First-principles data

Compound & Space group & Functional & Result \\
\hline
willemite-II silicon nitride & I-43d & GFN1-xTB (tight binding) & cell volume V (Z = 4) 291.9 Å³ \\
K4CdP2 & R-3m & DFT-r2SCAN & unit cell volume (hexagonal axes, Z = 3) 757.8 Å³ \\
MgPb$_{3}$Sn$_{2}$Te$_{6}$ & C2/m & PET-OMAD-S (machine-learned potential) & cell volume V (24 atoms) 752.3 Å³ \\
Rb2CaBr4 & C2/m & DFT-HSE06 & unit cell volume (14 atoms) 514.7 Å³ \\
Hf6PdRhCo2Cu2Al6 & P-6 & DFT-r2SCAN & unit-cell volume (Z = 1) 288.4 Å³; volume per atom 16.02 Å³ \\
MgMn$_{4}$Ge$_{3}$ & Pnma & DFT-r2SCAN & cell volume V (Z = 8) 964.5 Å³ \\
Fe5Al4Si & P4/mmm & DFT-PBEsol & conventional cell volume 112.2 Å³; number of formula units Z 1 \\
Mg$_{6}$Sb$_{3}$As & R-3m & DFT-r2SCAN & volume of the unit cell (hexagonal axes) 822.6 Å³; number of formula units Z 3 \\
LT-TiPtGe & - & DFT-r2SCAN & conventional cell volume (Z = 4) 210.6 Å³; volume per atom 17.55 Å³ \\
Mg2AgIn & P4/mmm & DFT-r2SCAN & unit cell volume 81.00 Å³; number of formula units Z 1 \\
Cs$_{2}$MnTe$_{3}$ & Cmcm & r2SCAN+rVV10 & conventional cell volume (Z = 4) 979.4 Å³ \\
CsRb$_{2}$SiF$_{7}$ & P4/mbm & DFT-r2SCAN & conventional cell volume (Z = 2) 378.2 Å³ \\
SrFeP & P4/nmm & r2SCAN+rVV10 & volume of the conventional unit cell (6 atoms) 135.6 Å³; volume per atom 22.60 Å³ \\
Sr$_{2}$SCl$_{2}$ & P-3m1 & HSE06+D3(BJ) & cell volume V (5 atoms) 137.3 Å³ \\
Y$_{2}$CrPt$_{3}$Si$_{4}$ & P-4m2 & DFT-r2SCAN & conventional cell volume 170.6 Å³; number of atoms in the cell 10; volume per atom 17.06 Å³ \\
TaTiMoP3 & P3m1 & DFT-PBEsol & unit cell volume (Z = 1) 88.85 Å³; volume per atom 14.81 Å³ \\
HfIrPtAu & Pmmm & PET-OMat-S (machine-learned potential) & unit cell volume 66.46 Å³; number of formula units Z 1; volume per atom 16.62 Å³ \\
ScMgB & P-3m1 & r2SCAN+rVV10 & cell volume 99.54 Å³; number of formula units Z 2; volume per atom 16.59 Å³ \\
NbSi & Cmmm & DFT-r2SCAN & cell volume V (Z = 2) 62.71 Å³; volume per atom 15.68 Å³ \\
Sn & Ia-3 & PET-MAD-S 1.6 (machine-learned potential) & cell volume V (16 atoms) 515.2 Å³ \\
TaWC$_{2}$ & C2/m & DFT-r2SCAN & unit cell volume 259.6 Å³; number of atoms in the cell 24; volume per atom 10.82 Å³ \\
In$_{2}$Si$_{2}$O$_{7}$ (indium disilicate) & C2/m & DFT-PBEsol & unit cell volume (Z = 2) 264.5 Å³ \\
SnSi7Ge8 & Pm & PET-OMat-S (machine-learned potential) & volume of the unit cell (16 atoms) 365.1 Å³ \\
cubic cesium tin trichloride & Pm-3m & optB86b-vdW & volume of the unit cell (Z = 1) 170.0 Å³ \\